formula  functional  remark  result
glassy zirconium silicon tellurium oxide (Zr$_{0.21}$Si$_{0.1}$Te$_{0.69}$O$_{2}$)  r²SCAN+rVV10  a learned potential made the glass  mean Born charge (O) -2.17 e; mean Born charge (Si) 3.82 e; mean Born charge (Te) 4.07 e; mean Born charge (Zr) 5.45 e
glassy ZrAlON (32.9 at.% Zr, 3.7 at.% Al, 47.6 at.% O and 15.9 at.% N)  r²SCAN+rVV10  a learned potential made the glass  mean Born charge (Al) 2.99 e; mean Born charge (N) -3.28 e; mean Born charge (O) -2.66 e; mean Born charge (Zr) 5.08 e
amorphous Al56Hf39Ti5 oxide  r²SCAN+rVV10  a learned potential made the glass  mean Born charge (Al) 2.95 e; mean Born charge (Hf) 4.75 e; mean Born charge (O) -2.16 e; mean Born charge (Ti) 4.27 e
glassy aluminum niobium hafnium oxide (Nb/(Al+Nb+Hf) = 0.27, Hf/(Al+Nb+Hf) = 0.07)  r²SCAN+rVV10  a learned potential made the glass  mean Born charge (Al) 3.05 e; mean Born charge (Hf) 4.98 e; mean Born charge (Nb) 5.38 e; mean Born charge (O) -2.12 e
glassy SiBON (28.8 at.% Si, 8.1 at.% B, 49.9 at.% O and 13.3 at.% N)  r²SCAN+rVV10  a learned potential made the glass; the cells have voids  mean Born charge (B) 2.10 e; mean Born charge (N) -1.94 e; mean Born charge (O) -1.68 e; mean Born charge (Si) 3.20 e
glassy hafnium lanthanum aluminum titanium oxide (La/(Hf+La+Al+Ti) = 0.24, Al/(Hf+La+Al+Ti) = 0.11, Ti/(Hf+La+Al+Ti) = 0.11)  r²SCAN+rVV10  a learned potential made the glass  mean Born charge (Al) 2.99 e; mean Born charge (Hf) 4.90 e; mean Born charge (La) 4.26 e; mean Born charge (O) -2.47 e; mean Born charge (Ti) 4.59 e
glassy SiN (atomic ratio Si:N = 62:38, mass density 2.821 g cm⁻³)  r²SCAN+rVV10  a learned potential made the glass  mean Born charge (N) -3.14 e; mean Born charge (Si) 1.93 e
glassy aluminum hafnium titanium oxide (Hf/(Al+Hf+Ti) = 0.19, Ti/(Al+Hf+Ti) = 0.16)  r²SCAN+rVV10  a learned potential made the glass  mean Born charge (Al) 2.97 e; mean Born charge (Hf) 4.67 e; mean Born charge (O) -2.10 e; mean Born charge (Ti) 4.39 e
glassy tantalum zirconium silicon oxide (Zr/(Ta+Zr+Si) = 0.21, Si/(Ta+Zr+Si) = 0.05)  r²SCAN+rVV10  a learned potential made the glass  mean Born charge (O) -2.44 e; mean Born charge (Si) 4.21 e; mean Born charge (Ta) 6.02 e; mean Born charge (Zr) 5.34 e
glassy zirconium lanthanum oxide (La/(Zr+La) = 0.07)  r²SCAN+rVV10  a learned potential made the glass  mean Born charge (La) 4.38 e; mean Born charge (O) -2.60 e; mean Born charge (Zr) 5.16 e
glassy silicon yttrium lanthanum zirconium oxide (Y/(Si+Y+La+Zr) = 0.25, La/(Si+Y+La+Zr) = 0.18, Zr/(Si+Y+La+Zr) = 0.06)  r²SCAN+rVV10  a learned potential made the glass  mean Born charge (La) 4.03 e; mean Born charge (O) -2.01 e; mean Born charge (Si) 3.24 e; mean Born charge (Y) 3.70 e; mean Born charge (Zr) 4.70 e